When orthorhombic Nd2O5Ti (for T = 300 K) is calculated with r2SCAN meta-GGA, the median velocity of phonons carrying heat along the worst-conducting direction is 2.5 km/s and the median phonon lifetime (heat-carrying modes, minimum-κ direction) is 26 ps.
We ran r2SCAN meta-GGA on post-perovskite CaO3Pt (for T = 300 K) and found that its median velocity of phonons carrying heat along the worst-conducting direction is 2.2 km/s and its median phonon lifetime (heat-carrying modes, minimum-κ direction) is 34 ps.
We ran r2SCAN meta-GGA on AuGaS2 (space group R-3m) (at 300 K) and found that its median velocity of phonons carrying heat along the worst-conducting direction is 1.8 km/s and its median phonon lifetime (heat-carrying modes, minimum-κ direction) is 15 ps.
When Ba2S5SnZn (space group Cmc21) (for T = 300 K) is calculated with r²SCAN+rVV10, the median velocity of phonons carrying heat along the worst-conducting direction is 1.8 km/s and the median phonon lifetime (heat-carrying modes, minimum-κ direction) is 27 ps.